DFT results

formula, symmetry, functional, result
hexagonal Na3P, -, DFT (PBEsol), cell volume (Z = 2) 184.4 Å³
InSeO4H, P-1, DFT (r2SCAN), cell volume (Z = 4) 365.4 Å³
V3NbO8, Cmmm, MACE-MPA-0 (machine-learned potential), cell volume (24 atoms) 263.9 Å³; volume per atom 10.99 Å³
Nb3O7F, Cmmm, r2SCAN+rVV10, cell volume (22 atoms) 264.4 Å³; volume per atom 12.02 Å³
Cu2Ag7, R-3, DFT (PBEsol), "cell volume (hexagonal axes, 27 atoms) 420.7 Å³; volume per atom 15.58 Å³"
Pb5GeS4Se2, C2/m, DFT (PBE), cell volume (24 atoms) 645.0 Å³; volume per atom 26.88 Å³
NiTiTe4, P-3m1, r2SCAN+rVV10, cell volume (Z = 1) 151.3 Å³
CuOHBr, Pbca, r2SCAN+rVV10, cell volume 446.7 Å³; number of formula units Z 8
h-GaTe, -, DFT-LDA, cell volume (Z = 4) 234.6 Å³
AuLaCa2Ba, P4/mmm, r2SCAN+rVV10, cell volume 204.4 Å³; number of formula units Z 1
SnIn, P63/mmc, PBE+D3(BJ), cell volume 116.6 Å³; number of atoms in the cell 4; volume per atom 29.14 Å³
IrPd, P4/mmm, DFT (PBE), cell volume (Z = 1) 29.64 Å³